| Compound | Space group | Functional | Result |
|---|---|---|---|
| PbUSiO6·H2O | P21/c | DFT-r2SCAN | number of electrons in occupied 6s states per Pb atom 1.9; barycentre of the filled part of the Pb 6s band referenced to the valence band edge E_v -5.02 eV; number of electrons in occupied 6p states per Pb atom 0.8; barycentre of the filled part of the Pb 6p band referenced to the valence band edge E_v -2.99 eV; number of electrons in occupied 6d states per U atom 1.7; barycentre of the filled part of the U 6d band referenced to the valence band edge E_v -3.69 eV |
| Al2RbF7 | P2/m | DFT-r2SCAN | number of electrons in occupied 4p states per Rb atom 6.0; barycentre of the filled part of the Rb 4p band referenced to the valence band edge E_v -6.61 eV; number of electrons in occupied 3p states per Al atom 0.5; barycentre of the filled part of the Al 3p band referenced to the valence band edge E_v -3.68 eV; number of electrons in occupied 2p states per F atom 5.7; barycentre of the filled part of the F 2p band referenced to the valence band edge E_v -2.05 eV |